First-principles data

gasparite-(La) (LaAsO4), (001) surface, top layer O, then 2 O, from the bulk band edges by r2SCAN => surface EA 2.8 eV
Al2Os (I4/mmm, tetragonal), positive charge carriers (holes) by HSE06 + SOC => maximum power factor per unit relaxation time (PF/τ) for Seebeck magnitudes ≥ 100 μV/K at room temperature 9.4 ×10¹⁰ W/(m K² s), maximum power factor per unit relaxation time (PF/τ) for Seebeck magnitudes ≥ 100 μV/K at 600 K 36 ×10¹⁰ W/(m K² s)
Be4Se3O (P-43m) by AM05 => ε_s 10
HfSe2O6 (P21/c, monoclinic), negative charge carriers (e⁻) by HSE06 + SOC => maximum power factor per unit relaxation time (PF/τ) for Seebeck magnitudes ≥ 100 μV/K at room temperature 8.2 ×10¹⁰ W/(m K² s)
KSnAsS5 (Pbam), at 300 K by r2SCAN+rVV10 => phonon thermal conductivity in the a direction inside one 100 nm grain 0.32 W m⁻¹ K⁻¹, κ_L along b in a single 100 nm grain 0.37 W m⁻¹ K⁻¹, intragrain lattice thermal conductivity along c for a grain size of 100 nm 0.73 W m⁻¹ K⁻¹
Ag2Sr (Imma, orthorhombic) by r2SCAN => ω_max 143 cm⁻¹, ⟨ω_ph⟩ 90 cm⁻¹, Debye temperature θ_D from the average phonon frequency 173 K, widest phononic band gap 0 cm⁻¹, zero-point energy (ZPE) 16.8 meV per atom, gravimetric heat capacity at constant volume (298 K) 0.242 J g⁻¹ K⁻¹
PbRhCeH2 (P63/mmc, hexagonal) by r2SCAN => lightness (L*) 64, CIELAB a* 1, CIELAB b* -9, chroma C* 9
Co2RuNb (P4/mmm, tetragonal), +1.5% [001]/[110] shear strain by r2SCAN+rVV10 => calculated band gap 0.0 eV
GaZrAu2 (I4/mmm, tetragonal) by r2SCAN => bare conduction-electron plasma energy E_p 5.35 eV, minimum unscreened plasma energy over polarizations 4.98 eV, lowest-energy plasmon 13.27 eV, Q_LSP (−ε′/ε″) at 633 nm 0.20, solar absorptance of an opaque sample 38 %, luminous transmittance of a 10 nm thick film 22 %
CrMgCaO4F (C2/c, monoclinic) by r2SCAN+U => E_hull 51 meV per atom, volumetric mass density 3.40 g cm⁻³
CrNdOSe2 (C2/m, monoclinic) by r2SCAN => K/G 1.82, longitudinal speed of sound 5.13 km/s, transverse sound velocity 2.89 km/s, mean sound speed 3.21 km/s, Debye temp. 361 K, minimal lattice thermal conductivity (k_min) 0.86 W m⁻¹ K⁻¹
Fd-3m Co3O4(110) on R-3m LiCoO2(10-14), fit 2 by r2SCAN+rVV10 with HSE06 band edges => E_v(Co3O4) - E_v(LiCoO2) 0.0214 eV, E_c(Co3O4) - E_c(LiCoO2) -1.03 eV
BaRhIr2Ga4 (R-3m) by r2SCAN => lightness (L*) 76, CIELAB a* -4, CIELAB b* 5, chroma C* 6
CuNa2AsS4 (I-42m, tetragonal) by LDA => formation energy -0.6 eV atom⁻¹
Cu8Si (I4/mmm) by r2SCAN => plasma energy ħω_p 7.5 eV, r.m.s. band velocity at the Fermi level 0.94 ×10⁶ m/s, DOS at E_F summed over both spin channels 0.28 per eV per atom, electron-phonon coupling strength 0.24, transport electron-phonon coupling constant 0.25, phonon energy at which the cumulative transport electron-phonon coupling reaches half its total 18 meV
In4S3 (Pnma, orthorhombic), temperature: 900, bands: hse06, carriers: holes, doping: 19 by r2SCAN's bands fitted to HSE06's (with spin-orbit coupling) => band gap used in the calculation (HSE06 with spin-orbit coupling) 1.75 eV
Sn2ZnF6 (P21/c, monoclinic) by r2SCAN => G-modulus 7.1 GPa, Young's modulus 17.6 GPa, Poisson's ratio ν 0.23, volumetric mass density 4.21 g cm⁻³, bulk modulus 9.7 GPa, universal anisotropy index A^U 2.1
Pmc21 AlGaN2(100) [wurtzite (11-20)] on Pm-3m LaAlO3(100) by r2SCAN+rVV10 with HSE06 band edges => E_v(AlGaN2) - E_v(LaAlO3) 1.79 eV, E_c(AlGaN2) - E_c(LaAlO3) 1.31 eV
TiTe2 (P-3m1, trigonal) by r2SCAN+rVV10 => E_exf 22.2 meV Å⁻², energy cost per atom of exfoliating a layer 92 meV per atom, monolayer DOS at E_F 0.44 per eV per atom, monolayer WF 4.95 eV, layer thickness between outermost atomic planes 3.43 angstrom
Sn3AlPt4Y2 (P-4m2, tetragonal) by r2SCAN => density of states at the Fermi level with spin-orbit coupling 0.50 per eV per atom
YAgOS (Pcca) by HSE06 => calculated min. direct gap 3.25 eV, calculated band gap in the presence of spin-orbit coupling 3.22 eV
SnHf2O (Fdd2, orthorhombic), at 8 GPa by HSE06 => volume per atom 17 Å3/atom
Ir2NiSc3 (P4/mmm, tetragonal) by r2SCAN => Ni-site V_zz -0.16 ×10²¹ V/m², EFG asymmetry parameter η at the Ni site 0.00, magnitude of the Ni quadrupole coupling constant 0.635 MHz, highest nuclear quadrupole resonance frequency of nickel 0.317 MHz
Si3C (P-3m1, trigonal), under uniaxial strain of +2% in the [11-20] direction by HSE12s => softest optical mode frequency at q = 0 (negative if unstable) 89.99 cm⁻¹